r²SCAN+rVV10 with HSE06 band edges predicts that P-3m1 Pr2O3(0001) on P4mm BaTiO3(100) (remark: 4f levels left out) has an E_v(Pr2O3) - E_v(BaTiO3) of 0.301 eV and an E_c(Pr2O3) - E_c(BaTiO3) of 2.21 eV.

r²SCAN+rVV10 with HSE06 band edges gives Pnma BaCu2Se2(100) on R3m InSe(0001), fit 2 an E_v(BaCu2Se2) - E_v(InSe) of 0.423 eV and an E_c(BaCu2Se2) - E_c(InSe) of 0.988 eV.

r²SCAN+rVV10 with HSE06 band edges gives CaSO4 (100) on a hexagonal MoTe2 (0001) substrate an E_v(CaSO4) - E_v(MoTe2) of -3.74 eV and an E_c(CaSO4) - E_c(MoTe2) of 3.27 eV.

r²SCAN+rVV10 with HSE06 band edges gives BaCl2 (001) on an InSb (111)A substrate an E_v(BaCl2) - E_v(InSb) of -3.50 eV.